Q: What does WC give for TaSe4 in P4/mcc?
A: The cell volume V is 221.3 Å³ and the number of atoms in the cell is 10.

Q: What does PBEsol give for WZ AlAs?
A: The unit cell volume is 91.85 Å³, the number of formula units Z is 2 and the volume per atom is 22.96 Å³.

Q: What does r2SCAN+U give for KNi2F7 in Imma?
A: The cell volume V is 534.8 Å³, the number of atoms in the cell is 40 and the volume per atom is 13.37 Å³.

Task: estimate the rVV10 result for Si in I4/mmm.
Answer: unit cell volume (2 atoms) 29.62 Å³

Task: estimate the PBEsol result for AgTi4 in I4/mmm.
Answer: cell volume V (Z = 2) 165.7 Å³ and volume per atom 16.57 Å³

Q: What does r2SCAN+rVV10 give for Ag2BeSnTe4 in I-4?
A: The cell volume V is 477.9 Å³, the number of atoms in the cell is 16 and the volume per atom is 29.87 Å³.

Q: What does r2SCAN give for Zr3TiN4 in Cmmm?
A: The unit cell volume is 183.4 Å³, the number of atoms in the cell is 16 and the volume per atom is 11.46 Å³.

Task: estimate the r2SCAN result for La4Ni2CdSn in Pmc21.
Answer: volume of the conventional unit cell (16 atoms) 451.8 Å³ and volume per atom 28.24 Å³

Task: estimate the r2SCAN result for Bi4As2Se3S in Cm.
Answer: cell volume 565.3 Å³ and number of formula units Z 2

Q: What does HSE06 give for Ti5Al2 in C2/m?
A: The conventional cell volume is 231.2 Å³, the number of formula units Z is 2 and the volume per atom is 16.52 Å³.

Task: estimate the PET-OMAD-S (machine-learned potential) result for YLuNbAsO8 in I-4m2.
Answer: conventional cell volume (Z = 2) 329.0 Å³

Q: What does r2SCANh give for Mo2Si2O7 in P-31m?
A: The unit-cell volume is 139.7 Å³ and the number of atoms in the cell is 11.

Q: What does PBE give for La4Mo2O9 in I-4?
A: The unit cell volume (30 atoms) is 486.3 Å³ and the volume per atom is 16.21 Å³.

Q: What does PBE give for Sc2NiSi in Amm2?
A: The unit cell volume (Z = 2) is 140.7 Å³.

Task: estimate the r2SCAN+rVV10 result for As in P-3m1.
Answer: unit cell volume (2 atoms) 50.50 Å³

Task: estimate the PBE result for NaBiZr2O6 in P4mm.
Answer: cell volume V 147.2 Å³, number of atoms in the cell 10 and volume per atom 14.72 Å³

Q: What does r2SCAN give for ScGeTe in P-3m1?
A: The volume of the conventional unit cell is 159.0 Å³ and the number of atoms in the cell is 6.

Task: estimate the SevenNet-0 (machine-learned potential) result for KNbF6 in Fm-3m.
Answer: unit-cell volume 793.9 Å³ and number of atoms in the cell 32

Task: estimate the r2SCAN+rVV10 result for Cs2YSe6 in R-3.
Answer: unit cell volume (hexagonal axes, 27 atoms) 852.9 Å³ and volume per atom 31.59 Å³

Task: estimate the PET-MAD-S 1.6 (machine-learned potential) result for Ti4Ta3MoC6 in P1.
Answer: cell volume 167.4 Å³, number of formula units Z 1 and volume per atom 11.96 Å³

Q: What does PET-OMat-S (machine-learned potential) give for C54-TiSi2?
A: The unit cell volume is 339.3 Å³ and the number of atoms in the cell is 24.

Task: estimate the r2SCAN result for AlPO4 in P32.
Answer: cell volume V 242.3 Å³, number of atoms in the cell 18 and volume per atom 13.46 Å³

Task: estimate the HSE06 result for NaCuAgPS4 in I-4.
Answer: unit cell volume (16 atoms) 332.9 Å³

Q: What does r2SCAN+D3(BJ)+SOC give for MgZr3N4 in I4/mmm?
A: The unit cell volume is 184.7 Å³ and the number of atoms in the cell is 16.